Calculated properties

crystal  space group  functional  result
rhombohedral TiHfCSi  No. 160  r2SCAN meta-GGA  unit cell volume (hexagonal axes) 171.7 Å³; number of formula units Z 3
PbAlO(BO3)  Pnma  optB86b-vdW  cell volume V (28 atoms) 324.0 Å³; volume per atom 11.57 Å³
tetragonal InPt2Lu2  No. 127  r2SCAN meta-GGA  unit cell volume (10 atoms) 208.2 Å³
monoclinic NiVHf2Si4  No. 6  r2SCAN meta-GGA  unit cell volume (Z = 1) 123.3 Å³; volume per atom 15.42 Å³
tetragonal Cd2CuLa5  No. 140  DFT (PBEsol)  cell volume V 921.0 Å³; number of formula units Z 4
K4ZnBi2  R-3m  HSE06+D3  volume of the unit cell (hexagonal axes) 872.5 Å³; number of formula units Z 3
rhombohedral HgB2TiO6  No. 148  DFT (PBEsol)  unit cell volume (hexagonal axes, Z = 3) 311.8 Å³; volume per atom 10.39 Å³
Zn5SeTe4  Cm  PET-MAD-S 1.6 (machine-learned potential)  unit cell volume 545.6 Å³; number of formula units Z 2; volume per atom 27.28 Å³
orthorhombic GeSc2SeTe3  No. 44  PET-OMAD-S (machine-learned potential)  volume of the unit cell (Z = 2) 372.3 Å³
monoclinic Zn2CdRb2S4  No. 12  r2SCAN+rVV10  volume of the unit cell (18 atoms) 429.5 Å³; volume per atom 23.86 Å³
tetragonal MoZr7  No. 123  r2SCAN+SOC  cell volume (Z = 1) 177.8 Å³; volume per atom 22.23 Å³
tetragonal Ga2Pt9Mg  No. 123  r2SCAN meta-GGA  unit cell volume (12 atoms) 180.0 Å³